DFT results

r2SCAN+rVV10 run on C9H15NOS (space group P-1) finished: electron mass (at 27° from [1−10]) = 1.4 m_e, electron mass (at 9° from [01−1]) = 2.8 m_e, electron mass (at 11° from the normal to the bc plane) = 4.0 m_e
r2SCAN run on Sc₆Co₂Ga (space group No. 71) finished: nearest neighbours (Co–Co) = 2.19 Å, nearest neighbours (Sc–Co) = 2.52 Å, nearest neighbours (Sc–Ga) = 2.81 Å
HSE06 run on Zr₅CuSb₃ (space group No. 193), Na_Zr (8-fold site), on 1 of 20 sublattice sites finished: substitution energy = 1.77 eV
r2SCAN run on Ca₂Pt₄Ge₃Bi (space group No. 115) finished: wavelength (dip in reflectance) = 420 nm, reflectance (dip in reflectance) = 30 %
r2SCAN run on MoMnCo₂ (space group No. 123) finished: wavelength (dip in reflectance) = 720 nm, reflectance (dip in reflectance) = 52 %
r2SCAN+rVV10 run on LaMg2Bi3 (space group Pmc21) finished: wavelength (dip in reflectance) = 440 nm, reflectance (dip in reflectance) = 48 %
PBEsol run on AlB₃N₄ (space group No. 215) finished: volume = 7.0 Å³/atom
r2SCAN+rVV10 run on olivine-type Mn₂SnSe₄ finished: percent change of axes for 1 percent of volume (a) = 0.38, percent change of axes for 1 percent of volume (b) = 0.40, percent change of axes for 1 percent of volume (c) = 0.22
PBEsol run on Zr2SiAs3 (space group P-4m2) finished: bulk modulus = 125 GPa
r2SCAN run on KBa₂F₆ (space group No. 71) finished: formation energy = -3.39 eV/atom
r2SCAN run on Sc6Mg5Al (space group Cmmm) finished: colour CIELAB (L*) = 81, colour CIELAB (a*) = 0.00, colour CIELAB (b*) = 0.00, colour CIELAB (C*) = 0.00
r2SCAN with spin–orbit coupling run on C₁₄H₁₀N₂O₉Zn (space group No. 15) finished: valence spin splitting = 0.00 meV, valence spin splitting coefficient α = 0.00 eV Å, conduction spin splitting = 0.00 meV, conduction spin splitting coefficient α = 0.00 eV Å